Simulation summary

We ran r2SCAN meta-GGA on SrPd2SnAs (space group P4/nmm) and found that its As 4s orbital occupancy per atom is 1.7, its centre of gravity of the occupied As 4s states with respect to the Fermi energy is -11.09 eV, its As 4p orbital occupancy per atom is 3.8 and its centre of gravity of the occupied As 4p states with respect to the Fermi energy is -3.34 eV.